DFT results

1. Ba2CuAgAu6 (space group C2/m): DFT (r2SCAN) volume of the unit cell (Z = 2) 490.0 Å³
2. La7Co4C9 (space group C2/m): DFT (PBE) volume of the unit cell (Z = 2) 675.2 Å³
3. AuAg9In2 (space group Cmmm): PET-OMat-S (machine-learned potential) volume of the unit cell 446.6 Å³, number of formula units Z 2
4. V2W3SiC4 (space group P-6m2): DFT (PBE) volume of the unit cell 108.4 Å³, number of atoms in the cell 10
5. Mg2PtPd3 (space group Cmmm): PET-OMat-S (machine-learned potential) volume of the unit cell (12 atoms) 190.4 Å³, volume per atom 15.87 Å³
6. InGa5P3Sb3 (space group P3m1): DFT (r2SCAN) volume of the unit cell (Z = 1) 304.3 Å³, volume per atom 25.36 Å³
7. ZrRu2In (space group Fm-3m): PET-OMat-S (machine-learned potential) volume of the unit cell 273.3 Å³, number of formula units Z 4, volume per atom 17.08 Å³
8. wurtzite gallium(III) nitride (space group P63mc): HSEsol volume of the unit cell (4 atoms) 44.48 Å³, volume per atom 11.12 Å³
9. Cs2Hg3S4 (space group Ibam): LAK volume of the unit cell (Z = 4) 1129 Å³
10. ZnGePAs (space group R3m): PET-OMAD-S (machine-learned potential) volume of the unit cell (hexagonal axes, 12 atoms) 253.8 Å³
11. La3ThSb2 (space group P-4m2): DFT (r2SCAN) volume of the unit cell (6 atoms) 198.1 Å³, volume per atom 33.01 Å³
12. HfZrN2 (space group P-6m2): DFT (r2SCAN) volume of the unit cell 47.33 Å³, number of atoms in the cell 4
13. SrPb4Se5 (space group Immm): DFT (PBEsol) volume of the unit cell 573.7 Å³, number of atoms in the cell 20
14. CaLaPd4Sn2 (space group P-6m2): DFT (r2SCAN) volume of the unit cell 171.5 Å³, number of formula units Z 1
15. Nb2PdPt5 (space group C222): PET-MAD-S 1.6 (machine-learned potential) volume of the unit cell 249.6 Å³, number of formula units Z 2
16. CaZnF4 (space group I41/amd): PET-OMat-S+D3(BJ) (machine-learned potential) volume of the unit cell 291.8 Å³, number of atoms in the cell 24
17. Cu2SiTe3 (space group Cc): hybrid DFT (HSE06) volume of the unit cell 1262 Å³, number of atoms in the cell 48
18. Fe2RuGe (space group Pmmm): DFT (r2SCAN) volume of the unit cell 51.20 Å³, number of formula units Z 1
19. SnZrSSe3 (space group P3m1): BEEF-vdW volume of the unit cell 166.5 Å³, number of formula units Z 1
20. Y2Sc5GaN8 (space group C222): DFT (r2SCAN) volume of the unit cell (32 atoms) 388.3 Å³, volume per atom 12.13 Å³
21. TaNbN2 (space group Pmm2): DFT (PBEsol) volume of the unit cell 42.51 Å³, number of formula units Z 1, volume per atom 10.63 Å³
22. BaPdBN (space group P4/nmm): DFT (r2SCAN) volume of the unit cell (8 atoms) 132.2 Å³
23. SrRh2O6 (space group P-31m): DFT (r2SCAN) volume of the unit cell (Z = 1) 124.2 Å³
24. AlPN2 (space group P-6m2): PBE+D3(BJ) volume of the unit cell 48.66 Å³, number of formula units Z 1
25. Rb2NaGdH6 (space group Fm-3m): r²SCAN+rVV10 volume of the unit cell 735.2 Å³, number of atoms in the cell 40
26. Al3O (space group P6322): MS0 volume of the unit cell (8 atoms) 107.9 Å³
27. CuInC2O6 (space group R-3): DFT (PBE) volume of the unit cell (hexagonal axes, Z = 3) 327.9 Å³
28. InTe2 (space group Cmcm): HSE06+D3(BJ) volume of the unit cell (Z = 4) 343.1 Å³, volume per atom 28.59 Å³
29. Sc2Co2GeSi (space group P4mm): DFT (PBEsol) volume of the unit cell 90.39 Å³, number of formula units Z 1, volume per atom 15.06 Å³
30. MoSi2-type FeAl2: PET-OMat-S (machine-learned potential) volume of the unit cell (Z = 2) 76.53 Å³
31. PdPt2Ni9 (space group P4/mmm): EAM (force field) volume of the unit cell 139.5 Å³, number of atoms in the cell 12
32. MgLaNi2Sn2 (space group P-3m1): DFT (PBEsol) volume of the unit cell (Z = 1) 120.2 Å³